Simulation summary

1. YGa (Cmcm): SCAN unit cell volume (Z = 4) 189.7 Å³, volume per atom 23.71 Å³
2. ZrIrCuAl (F-43m): PBEsol unit cell volume 245.3 Å³, number of atoms in the cell 16
3. Mg2C (Fm-3m): HSE06 unit cell volume 158.7 Å³, number of atoms in the cell 12
4. CoTeI (Pmmn): r²SCAN+rVV10 cell volume V (6 atoms) 157.6 Å³, volume per atom 26.27 Å³
5. HfOSe (P213): r²SCAN+rVV10 volume of the unit cell (12 atoms) 193.7 Å³
6. Na5InC12(BH4)2 (P3m1): r²SCAN+rVV10 cell volume V 619.4 Å³, number of atoms in the cell 56
7. Nb2S (P4/nmm): HSE06+D3(BJ) unit cell volume 94.92 Å³, number of formula units Z 2
8. Ga2At3 (I41/amd): PBEsol unit cell volume (Z = 4) 695.8 Å³